DFT results

At the PBEsol level, MgCu₇S₅Se₃ (P3m1, #156) shows a density of states within about 0.4 eV of the Fermi level of 0.738 states/eV per atom.
According to r2SCAN, LaSc2Zn9 (R-3m) has a states at the Fermi level per eV per atom of its element (La 5d) of 1.05, a states at the Fermi level per eV per atom of its element (La 4f) of 0.11, a states at the Fermi level per eV per atom of its element (Sc 3d) of 1.73 and a states at the Fermi level per eV per atom of its element (Zn 3d) of 0.013.
According to r2SCAN, a (110) slab of TiAuIn (F4̄3m, #216) (TiAuIn termination above TiAuIn) has a tensile surface stress averaged over directions of 0.1 N/m.
At the r²SCAN+rVV10 level, neutral v_{Hg} in Hg₄CdTe₅ (P3m1, #156) (site 1b at 1/3 2/3 0.7, Hg-rich) shows a defect formation energy of 1.34 eV.
According to PBEsol, Cs₂KInBr₄ (P2/m, #10) has a volume of 40.2 Å³ per atom.
According to r²SCAN and r²SCAN+rVV10, CuCd₂GaSe₄ (I4̄2m, #121) has a highest polar longitudinal frequency of 250 cm-1.
At the PBEsol level, Ag₅In (C2/m, #12) shows a lowest optical phonon at the zone centre (negative if imaginary) of 62.74 cm⁻¹.
At the PBEsol+SOC level, MoCu₃S₄ (P4̄3m, #215) (on the lattice of MoCu3Se4) shows a calculated band gap of 0.00 eV.